At the r2SCAN+rVV10 level, SnS2 [R-3m] (at 600 K) shows an a-axis lattice thermal conductivity of 6.9 W m-1 K-1, a lattice thermal conductivity along [010] of 6.9 W m-1 K-1 and a lattice part of the thermal conductivity along c of 0.91 W m-1 K-1.